- Na3H(OH)2 (space group #44): PBEsol conventional cell volume (16 atoms) 177.4 Å³
- YZrGe (space group #139): PET-MAD-S 1.6 (machine-learned potential) conventional cell volume 280.3 Å³, number of formula units Z 4
- Cu2SiSe3 (space group #9): r2SCANh conventional cell volume (24 atoms) 495.8 Å³, volume per atom 20.66 Å³
- TiRhGe (space group #189): PBEsol conventional cell volume 133.4 Å³, number of formula units Z 3, volume per atom 14.82 Å³
- Cr3Si-type V3Ge: rVV10 conventional cell volume (Z = 2) 109.3 Å³
- Zr3Ga5 (space group #63): r²SCAN conventional cell volume (Z = 4) 567.4 Å³, volume per atom 17.73 Å³
- Ag3PdCl6F2 (space group #12): r²SCAN conventional cell volume 510.0 Å³, number of atoms in the cell 24
- TaMoCo3Cu (space group #160): EAM (force field) conventional cell volume (hexagonal axes, 18 atoms) 235.1 Å³, volume per atom 13.06 Å³
- CsGdHgSe3 (space group Cmcm): r²SCAN conventional cell volume (Z = 4) 775.4 Å³
- NiCrTiS4 (space group Cm): r2SCANh conventional cell volume (Z = 2) 234.1 Å³
- CsRb2NbSe3Te (space group #8): LDA conventional cell volume (Z = 2) 569.0 Å³, volume per atom 35.56 Å³
- La3MgN (space group #123): WC conventional cell volume 130.5 Å³, number of atoms in the cell 5